Simulation summary

Crystal	Space group	Case	Functional	Remark	Result
MgCa$_4$Si$_2$N$_6$	Fddd	Va$_\text{Mg}$	r2SCAN with HSE06 band edges	-	zero phonon line (electron capture at charge -1) 2.57 eV; relaxation energy (electron capture at charge -1) 0.41 eV; mean phonon energy (electron capture at charge -1) 62 meV; lower bound on the Huang Rhys factor (electron capture at charge -1) 6.6; classical barrier to nonradiative capture (electron capture at charge -1) 2.87 eV; emission peak if radiative (electron capture at charge -1) 2.16 eV
Pt$_6$MnZn$_5$	Immm	-	hybrid DFT (HSE06)	not the ground state	calculated band gap 0.00 eV
ScTiCu4GaAl	P4/mmm	-	DFT (r2SCAN)	-	reflectance (450 nm) 42 %; reflectance (550 nm) 38 %; reflectance (633 nm) 47 %; reflectance (650 nm) 48 %
PuFeBaO$_6$	P$\bar{3}$1c	-	r2SCAN+U	-	field gradient Vzz (Ba) -11.7 ×10²¹ V/m²; field gradient's asymmetry (Ba) 0.00; quadrupole coupling size (Ba) 66.8 MHz; highest NQR line (Ba) 33.4 MHz; field gradient Vzz (Fe) 1.20 ×10²¹ V/m²; field gradient's asymmetry (Fe) 0.00